YTaO4 in P-4m2 | PBE | unit cell volume (Z = 1) 69.82 Å³
In2Sb2TeS3Se2 in Pm, #6 | HSE06+D3(BJ) | unit cell volume (10 atoms) 260.0 Å³